rhombohedral La3Rh2 [R-3] by PBEsol => cell volume V (hexagonal axes, Z = 9) 1135 Å³, volume per atom 25.23 Å³
tetragonal Th3Si2 [P4/mbm] by PBE0 => cell volume V 256.1 Å³, number of atoms in the cell 10
Ti3Mo [Cmcm] by HSE06 => cell volume V (Z = 4) 263.2 Å³
hexagonal NbSnS4 [P-6m2] by optB88-vdW => cell volume V (6 atoms) 127.5 Å³
orthorhombic BaCa4Mg2 [Cmmm] by r²SCAN => cell volume V 590.0 Å³, number of formula units Z 2
tetragonal LaCoSb2 [P4/nmm] by r²SCAN => cell volume V (8 atoms) 197.8 Å³
rhombohedral Ca4N2ClI [R-3m] by HSE06 => cell volume V (hexagonal axes, 24 atoms) 501.7 Å³
hexagonal WMoTe2 [P-6] by r²SCAN+rVV10 => cell volume V 326.3 Å³, number of formula units Z 3
monoclinic Cu2O(O2) [C2/c] by r²SCAN+U => cell volume V (Z = 4) 200.0 Å³
orthorhombic Ti5VGa6 [Immm] by r²SCAN+D3(BJ)-ATM => cell volume V (Z = 2) 358.8 Å³
monoclinic NbOCl2 [C2/c] by r²SCAN => cell volume V 684.2 Å³, number of formula units Z 8
tetragonal Ga3AlP4 [P-4m2] by PBE => cell volume V 166.8 Å³, number of atoms in the cell 8